Compound, Space group, System, Functional, Remark, Result
L10 CoPt, P4/mmm, interstitial O, r²SCAN, -, binding energy of an extra oxygen atom to the host lattice -0.12 eV; change in cell volume induced by one extra oxygen atom 10.3 Å^3; change in total cell magnetisation on addition of one oxygen atom 1.26 Bohr magnetons
GaTi4N3, P63/mmc, interstitial O, r²SCAN, -, binding energy of an extra oxygen atom to the host lattice 2.30 eV; change in cell volume induced by one extra oxygen atom 10.1 Å^3; change in total cell magnetisation on addition of one oxygen atom 0.00 Bohr magnetons
NbSiO4, No. 141, O_i, r²SCAN, "may include the filling of a band, with the framework broken", binding energy of an extra oxygen atom to the host lattice 1.29 eV